With r²SCAN+rVV10, we obtain for PrIrI in P-3m1 an area-normalized exfoliation energy of 14.1 meV/Å² and an exfoliation energy E_exf (dispersion term omitted) of 1.9 meV/Å². With r²SCAN+D4, we obtain for VTe2I2 in C2/m an area-normalized exfoliation energy of 12.2 meV/Å². Calculations on trigonal ZrMo₂O₈ in P3̄1c with r²SCAN+rVV10 yield an area-normalized exfoliation energy of 31.2 meV/Å². Calculations on monoclinic CrVSe₄ in P2/m with r²SCAN+rVV10 yield an area-normalized exfoliation energy of 21.1 meV/Å², an energy per atom required to isolate a layer from the bulk of 69 meV atom⁻¹, an interlayer binding energy for an energetically more favourable stacking of 21.8 meV/Å², a Φ_monolayer of 5.65 eV and a monolayer thickness excluding van der Waals radii of 3.09 angstrom. With optB86b-vdW, we obtain for AlGeS3 in R-3 an area-normalized exfoliation energy of 22.9 meV/Å². With r²SCAN+U+rVV10, we obtain for monoclinic MnC₂H₃PO₆·2H₂O in P2₁/c an area-normalized exfoliation energy of 51.0 meV/Å². Calculations on 1T-HfTe₂ in P3̄m1 with r²SCAN+rVV10 yield an area-normalized exfoliation energy of 20.1 meV/Å² and an exfoliation energy E_exf (dispersion term omitted) of 4.7 meV/Å². With r²SCAN+rVV10, we obtain for monoclinic BiGaTe in Pm an area-normalized exfoliation energy of 17.2 meV/Å², an energy per atom required to isolate a layer from the bulk of 82 meV atom⁻¹, a vacuum level shift ΔE_vac across the layer of 0.56 eV, a monolayer thickness excluding van der Waals radii of 4.17 angstrom and an interlayer spacing in the crystal of 7.31 angstrom. With r²SCAN+rVV10, we obtain for rhombohedral HfHS in R3̄m an area-normalized exfoliation energy of 21.6 meV/Å². With r²SCAN+rVV10, we obtain for monoclinic ScTe₃ in P2₁/m an area-normalized exfoliation energy of 21.0 meV/Å², an energy per atom required to isolate a layer from the bulk of 59 meV atom⁻¹, a density of states D(EF) of the free-standing layer of 0.27 per eV per atom, a Φ_monolayer of 5.22 eV and a monolayer thickness excluding van der Waals radii of 7.49 angstrom. With r²SCAN+rVV10, we obtain for rhombohedral NbBS in R3̄m an area-normalized exfoliation energy of 25.2 meV/Å², an energy per atom required to isolate a layer from the bulk of 37 meV atom⁻¹, a density of states D(EF) of the free-standing layer of 0.20 per eV per atom, a Φ_monolayer of 5.81 eV and a monolayer thickness excluding van der Waals radii of 6.44 angstrom. With r²SCAN+rVV10, we obtain for monoclinic CaAu₂GeSe₂S₂ in C2 an area-normalized exfoliation energy of 23.8 meV/Å², an energy per atom required to isolate a layer from the bulk of 135 meV atom⁻¹, a monolayer ionization potential of 6.17 eV and an E_vac − E_CBM (monolayer) of 3.75 eV.